According to r2SCAN+SOC, orthorhombic Ga3In3SbAs5 in Pmm2 has a unit cell volume (Z = 1) of 318.5 Å³.
According to r²SCAN, hexagonal NiRu9 in P-6m2 has a cell volume V of 133.1 Å³, a number of formula units Z of 1 and a volume per atom of 13.31 Å³.
According to GGA-PBE, monoclinic Pb6SSe5 in C2/m has a volume of the conventional unit cell of 709.6 Å³ and a number of formula units Z of 2.
At the GGA-PBE level, Hf2CN in Pmmn shows a unit cell volume of 97.00 Å³ and a number of atoms in the cell of 8.
At the r²SCAN level, tetragonal Ni2PtFeMn2 in P4mm shows a cell volume (6 atoms) of 77.43 Å³.
According to GGA-PBEsol, tetragonal TaHfPb2O6 in P4/mmm has a cell volume V (10 atoms) of 135.5 Å³.
At the r²SCAN level, monoclinic Ta3InN6 in C2/m shows a volume of the unit cell of 2104 Å³, a number of atoms in the cell of 160 and a volume per atom of 13.15 Å³.
At the GGA-PBEsol level, rhombohedral BiSb6As in R3m shows a cell volume V (hexagonal axes) of 712.8 Å³ and a number of atoms in the cell of 24.